We ran r2SCAN on SrPtPdGa2 (space group I-4m2) and found that its unit cell volume is 199.7 Å³ and its number of atoms in the cell is 10.
When discandium trisulfide (Sc₂S₃) (space group #70) is calculated with r2SCAN, the unit cell volume (Z = 16) is 1709 Å³.
When GaAlBSb₃ (space group #8) is calculated with r²SCAN+D3(BJ), the volume of the conventional unit cell (24 atoms) is 595.7 Å³.
We ran HSE06 on BaTiAs₂O₈ (space group #12) and found that its unit-cell volume is 360.7 Å³ and its number of formula units Z is 2.